Simulation summary

K3PtH5 (P4/mbm) was studied in r2SCAN shifted to the HSE06 gap, where its optical absorption edge at 1 μm⁻¹ (direct transitions only) equals 4.53 eV, its computed E_onset − E_g equals 0.37 eV, its optical absorption edge at 10 μm⁻¹ (direct transitions only) equals 4.65 eV, its optical absorption coefficient for vertical transitions at a wavelength of 589 nm equals 0.00 per μm and its η_max of an ideal 0.5 μm thick solar cell (direct transitions only) equals 0.0 %.

Within r²SCAN, trigonal Ba₆Rh₂Pt (#162) (remark: metallic, and in good metals electrons carry most of the heat) is found to have a B/G ratio of 2.50, a v_l of 2.59 km s⁻¹, a v_t of 1.32 km s⁻¹, an average speed of sound of 1.48 km s⁻¹, a T_Debye of 128 K and a theoretical minimum κ_L of 0.24 W/m·K.

Within r²SCAN, tetragonal Y₂Ru₅ZnB₂ (#127) is found to have a reflectance at a wavelength of 450 nm of 41 %, a reflectance at a wavelength of 550 nm of 48 %, a reflectance at a wavelength of 633 nm of 58 % and a reflectance at a wavelength of 650 nm of 59 %.

Within r²SCAN, Mg2Pd8Si (Immm) is found to have a plasma frequency ω_p of 4.41 eV, a Fermi-surface rms average of v_F of 6.44 ×10⁵ m/s, a ρ_0 × λ of 17.0 ×10⁻¹⁶ Ω m², a min. plasma freq. of 4.06 eV, a maximum plasma frequency of 4.76 eV and a ρ × λ (best axis) of 14.9 ×10⁻¹⁶ Ω m².